First-principles data

V2IrNi2Si4 [P3m1], under uniaxial strain of +2% in the [0001] direction, other dimensions fixed | PBEsol+DMFT | Sommerfeld coefficient γ: 40.149 mJ/(mol K²)